Computed values

Formula, Symmetry, Case, Functional, Remark, Result
melt-quenched amorphous 87.2GeO₂·10.3SiO₂·2.6La₂O₃, -, -, r2SCAN+rVV10, a learned potential made the glass, mean Born charge of Ge 3.34 e; mean Born charge of La 3.93 e; mean Born charge of O -1.71 e; mean Born charge of Si 3.32 e
CdHg₄STe₄, No. 44, -, DFT (PBEsol), -, E_f -0.21 eV per atom
spinel cobalt orthogermanate, -, -, hybrid DFT (HSE06), -, volume per atom 10.3 Å³/atom
C14H18Cl3NO2S, P21, -, r2SCAN+rVV10 shifted to the HSE06 gap, -, "photon energy at which the direct absorption coefficient reaches 1 μm⁻¹ 4.97 eV; computed absorption edge offset above Eg 0.14 eV; photon energy at which the direct absorption coefficient reaches 10 μm⁻¹ 5.42 eV; linear absorption coefficient (direct transitions, 589 nm) 0.00 per μm; ideal PCE at 0.5 μm absorber thickness (direct transitions only) 0.0 %"
BaCaMnS₃, No. 63, -, r2SCAN+rVV10, -, me*[100] 0.45 m_0; effective electron mass in the b direction 0.69 m_0; c-axis electron effective mass 0.88 m_0
silver tetrafluoroaurate (AgAuF₄), No. 140, -, DFT (r2SCAN), -, E_hull 0.0 meV/atom; crystal binding energy relative to isolated atoms 2.92 eV per atom; theoretical density 7.17 g/cm³; heat of formation with spin-orbit effects included -1.307 eV per atom
CrNiGe, No. 63, "neutral nickel vacancy defect, 24-site supercell", PBEsol+DMFT, -, maximum PM-phase persistent d-shell moment 2.685 μ_B; highest instantaneous on-site magnetic moment of the d electrons 3.162 μ_B
FeMoCl6, P-31c, -, r2SCAN+U+rVV10, -, hole effective mass in the ab plane 10 m_0
Ag₂BiScSe₄, No. 10, -, DFT (r2SCAN), -, r2SCAN gap without SOC 0.64 eV
Sb₄O₇, No. 2, -, hybrid DFT (HSE06), -, computed direct band gap 3.84 eV; computed band gap including spin-orbit coupling 3.72 eV; computed direct band gap with SOC 3.82 eV
Pm3̄m RuAl(110)/F4̄3m LiAlSi(110) interface, -, -, r2SCAN+rVV10, this method failed a lab check: work of separation, W_sep 3.21 J m-2
Ag3P2S8, P-3m1, -, r2SCAN+rVV10, -, first-neighbor distance r(P–S) 1.97 Å; first-neighbor distance r(Ag–S) 2.55 Å
CuInSnS4, Imma, (103) surface, r2SCAN+rVV10, -, γ_surf 0.69 J m-2
SrAg₄F₁₂, No. 229, -, DFT (r2SCAN), -, ε2^inter(3 eV) 0.84; ε2^inter(5 eV) 0.15
CaGa2S4, Fddd, "Ni on Ga's site, site 32h at 0.12 0.26 0.75", r2SCAN with HSE06 band edges, -, transition level ε(+/0) measured from the VBM 0.57 eV; transition level ε(+/0) measured down from the CBM 3.38 eV; transition level ε(0/-) measured from the VBM 1.28 eV; transition level ε(0/-) measured down from the CBM 2.67 eV; transition level ε(-/2-) measured from the VBM 3.30 eV; transition level ε(-/2-) measured down from the CBM 0.65 eV
ZrMnFe, No. 74, (031) surface, DFT (r2SCAN), -, work function φ 3.62 eV